{"compound": "BiCrO₄F", "space_group": "C2/m, monoclinic", "system": "(110) slab, F-terminated, with O beneath, from the bulk band edges", "method": "r2SCAN", "surface ionization energy [eV]": 8.2}
{"compound": "NbPt₂", "space_group": "Immm, orthorhombic", "system": "strained +4.5% in shear between [100] and [001]", "method": "PET-OMAD-S (machine-learned potential)", "lowest optical phonon frequency at Γ (imaginary shown as negative) [1/cm]": 101.5}
{"compound": "Hf2Pd3Hg", "space_group": "P4mm", "method": "r2SCAN", "bare Drude plasma energy [eV]": 3.61, "minimum Drude plasma frequency over polarization directions [eV]": 2.73, "lowest plasmon frequency [eV]": 11.46, "solar absorptance αs (opaque) [%]": 54, "T_vis of a 10 nm film [%]": 29, "spectral width of the indefinite-permittivity range [eV]": 0.00}
{"compound": "CaCoPt₂Ga₄", "space_group": "R3̄m, rhombohedral", "method": "SevenNet-0 (machine-learned potential)", "volume per atom [Å³/atom]": 17}
{"compound": "Co₁₂Ag₃Pd", "space_group": "P6̄m2, hexagonal", "method": "EAM (force field)", "bulk modulus [GPa]": 162}
{"compound": "CaSc₂Pd₉", "space_group": "P4/mmm, tetragonal", "method": "r2SCAN", "ε2^inter(0.5 eV)": 32, "ε2^inter(0.75 eV)": 14, "ε2^inter(1 eV)": 17, "ε2^inter(1.25 eV)": 12, "ε2^inter(1.5 eV)": 12, "ε2^inter(2 eV)": 19}
{"compound": "Fe₃Ga₂", "space_group": "R3̄m, rhombohedral", "method": "r2SCAN", "Fermi-level DOS projected onto Fe 3d orbitals (per eV per Fe atom)": 0.58, "Fermi-level DOS projected onto Ga 4s orbitals (per eV per Ga atom)": 0.030, "Fermi-level DOS projected onto Ga 4p orbitals (per eV per Ga atom)": 0.22}
{"compound": "ZnCoPuO6", "space_group": "P-31c", "method": "HSE06", "maximum absolute local magnetic moment on Pu (atomic-sphere integration) [μ_B]": 1.38, "maximum absolute local magnetic moment on O (atomic-sphere integration) [μ_B]": 0.10}
{"compound": "PrCd₂", "space_group": "P6/mmm, hexagonal", "method": "r2SCAN", "modulus of elasticity in shear [GPa]": 24.3, "elastic modulus [GPa]": 62.9, "Poisson ratio (ν)": 0.29, "density [g/cm^3]": 7.76, "bulk modulus B [GPa]": 44.4, "AU": 1.5}
{"compound": "Ni₂Te₃Se", "space_group": "C2/m, monoclinic", "method": "r2SCAN+rVV10", "mean Bader effective charge QB of Ni [e]": 0.17, "mean Bader effective charge QB of Te [e]": 0.02, "mean Bader effective charge QB of Se [e]": -0.40}
{"compound": "GeClF", "space_group": "P1, triclinic", "method": "r2SCAN+rVV10 shifted to the HSE06 gap", "refractive index for 589 nm light polarised at an angle of 26° to the a-axis": 1.81, "n (λ = 589 nm, E at 47° to c)": 1.91, "refractive index at 589 nm for light polarized at 47° to b": 2.08}
{"compound": "Na₂AuSb", "space_group": "Cmcm, orthorhombic", "method": "r2SCAN+rVV10", "phonon cutoff frequency [1/cm]": 212, "frequency of the highest longitudinal optical (LO) mode at the Γ point [1/cm]": 211, "arithmetic mean of the phonon frequencies [1/cm]": 111, "Debye temperature from the mean phonon frequency [K]": 214, "maximum phonon gap [1/cm]": 0, "ZPE [meV atom⁻¹]": 20.7}
{"compound": "CsNa₂Fe₃(P₂O₇)₂Cl", "space_group": "C2/c, monoclinic", "method": "HSE06", "computed smallest direct gap [eV]": 4.24}
{"compound": "CoAu₄Mg₃", "space_group": "I4/mmm, tetragonal", "method": "PBEsol+DMFT", "maximum PM-phase persistent d-shell moment [μ_B]": 1.710, "maximum equal-time d-shell moment [μ_B]": 1.876}
{"compound": "SnPt₂S₂Se₄", "space_group": "C2/m, monoclinic", "system": "2D form, number of layers: 1", "method": "r2SCAN+D3(BJ)", "cleavage energy [J/m²]": 0.4}
{"compound": "Sc₄CoNi₂", "space_group": "R3̄m, rhombohedral", "method": "r2SCAN", "worst-axis ρ0λ [×10⁻¹⁶ Ω m²]": 19.3}
{"compound": "MnV5Cl12", "space_group": "C2/m", "method": "r2SCAN+U+rVV10", "a-axis hole mass mh,a [m0]": 3.3, "hole effective mass along the b axis [m0]": 3.8}
{"compound": "Pd₃Pb₂S₂", "space_group": "R3̄m, rhombohedral", "system": "electron transport", "method": "r2SCAN+SOC", "remark": "The undoped crystal's own electrons and holes change the coefficient by 10 μV/K or more up to 10²⁰ per cm³ at 300 K, up to 10²¹ at 600 K and up to 10²¹ at 900 K, and the second set's often at heavier doping and lower temperature too. Those values hang on the overlap, and on giving electrons and holes the same relaxation time. r2SCAN can close a real gap", "highest power factor normalised by the relaxation time at 300 K [×10¹⁰ W/(m K² s)]": 16, "highest power factor normalised by the relaxation time at 600 K [×10¹⁰ W/(m K² s)]": 30, "highest power factor normalised by the relaxation time at 900 K [×10¹⁰ W/(m K² s)]": 37}
{"compound": "YScCTe", "space_group": "P6̄m2, hexagonal", "method": "r2SCAN", "small-sphere absorption in water over the 400–700 nm range [μm²/μm³]": 13, "small-sphere absorption in water over the 700–1350 nm range [μm²/μm³]": 3.8}
{"compound": "R-3m Bi2Te3(0001) on Pnma Sb2Se3(101)", "method": "r2SCAN+rVV10", "interfacial work of separation [J/m²]": 0.187, "shortest distance across the interface [Å]": 3.40, "interface dipole [eV]": 0.0522}
{"compound": "bulk 2H-MoS₂", "system": "Ag hopping between interstitial positions, 1+ charge state", "method": "RPA+ on HSE06's orbitals", "remark": "The program warned of gap_may_close; this method missed its lab check", "(0 0 1) in-plane migration barrier [eV]": 0.47}
{"compound": "Ag₃O₄", "space_group": "P2₁/c, monoclinic", "method": "HSE06", "maximum absolute local magnetic moment on Ag (atomic-sphere integration) [μ_B]": 0.23, "maximum absolute local magnetic moment on O (atomic-sphere integration) [μ_B]": 0.14}
{"compound": "In2Mo3N6", "space_group": "P63/mcm", "method": "r2SCAN", "density [g/cm^3]": 7.98, "energy of cohesion [eV per atom]": 4.91, "total density of states (TDOS) at EF [per eV per atom]": 0.055}
{"compound": "Ru₃Rh", "space_group": "Pm3̄m, cubic", "method": "r2SCAN", "bulk modulus [GPa]": 324}
{"compound": "Bi₂Sn₂Te₅", "space_group": "P3̄m1, trigonal", "method": "HSE06+SOC", "intrinsic carrier conc. (T = 300 K) [per cm³]": 7.7e+18, "intrinsic carrier conc. (T = 600 K) [per cm³]": 3.2e+19, "intrinsic carrier conc. (T = 900 K) [per cm³]": 6.8e+19}
{"compound": "IrTe₆Br₃", "space_group": "R3̄c, rhombohedral", "method": "r2SCAN+rVV10", "phonon free energy at 50 K [meV atom⁻¹]": 19, "phonon free energy at 100 K [meV atom⁻¹]": 12, "phonon free energy at 200 K [meV atom⁻¹]": -17, "phonon free energy at 298 K [meV atom⁻¹]": -58, "phonon free energy at 600 K [meV atom⁻¹]": -227, "phonon free energy at 1000 K [meV atom⁻¹]": -511}
{"compound": "Sc₈C₃ON₃", "space_group": "R3̄m, rhombohedral", "method": "r2SCAN", "EFG tensor eigenvalue Vzz for C [×10²¹ V/m²]": 0.84, "electric field gradient asymmetry η at the carbon nucleus": 0.13, "EFG tensor eigenvalue Vzz for O [×10²¹ V/m²]": 0.81, "electric field gradient asymmetry η at the oxygen nucleus": 0.00, "absolute value of the nuclear quadrupole coupling constant of oxygen [MHz]": 0.500, "highest-frequency O NQR line [MHz]": 0.150}
{"compound": "BaLaAuSeS₂", "space_group": "Cmcm, orthorhombic", "system": "vacant S site (Va_S)", "method": "r2SCAN+rVV10 with HSE06 band edges", "remark": "further charges may be stable", "PL band width W(300 K) for electron capture by the +2 state [eV]": 0.49}
{"compound": "AgIn(SO₄)₂", "space_group": "C2/m, monoclinic", "system": "vacant Ag site (Va_Ag)", "method": "r2SCAN with HSE06 band edges", "remark": "further charges may be stable", "acceptor ionization energy (-1/0) [eV]": 1.32, "(-1/0) level's depth below the conduction band minimum [eV]": 2.99}
{"compound": "alpha-GaGeTe", "method": "HSE06+SOC", "conductivity-to-relaxation-time ratio (undoped, a direction, 600 K) [×10¹⁸ per Ω m s]": 0.0021, "conductivity-to-relaxation-time ratio (undoped, a direction, 900 K) [×10¹⁸ per Ω m s]": 0.052, "σcc/τ at zero doping and T = 600 K [×10¹⁸ per Ω m s]": 0.0043, "σcc/τ at zero doping and T = 900 K [×10¹⁸ per Ω m s]": 0.096}
{"compound": "PuS₂I₂", "space_group": "C2/m, monoclinic", "method": "r2SCAN+rVV10", "E_hull [meV atom⁻¹]": 0.0, "energy of cohesion [eV per atom]": 3.68, "density [g/cm^3]": 5.45, "formation energy per atom including spin-orbit coupling [eV per atom]": -1.133}
{"compound": "Sr₂NiPt₃Ga₄", "space_group": "P4̄m2, tetragonal", "method": "r2SCAN", "stiffness matrix element C11 [GPa]": 139, "stiffness matrix element C12 [GPa]": 67.5, "stiffness matrix element C13 [GPa]": 94.2, "stiffness matrix element C33 [GPa]": 129, "stiffness matrix element C44 [GPa]": 33.2, "stiffness matrix element C66 [GPa]": 7.2}